crystal  symmetry  functional  result
Ca₂PtRuSn₄  Amm2, orthorhombic  r²SCAN  EFG tensor eigenvalue Vzz for Ru -3.55 ×10²¹ V/m²; Ru quadrupolar coupling magnitude 39.5 MHz; highest nuclear quadrupole resonance frequency of ruthenium 11.3 MHz
In₂IrLa₄  C2/m, monoclinic  r²SCAN  EFG tensor eigenvalue Vzz for In 8.62 ×10²¹ V/m²; In quadrupolar asymmetry parameter ηQ 0.34; In quadrupolar coupling magnitude 161 MHz; highest nuclear quadrupole resonance frequency of indium 26.6 MHz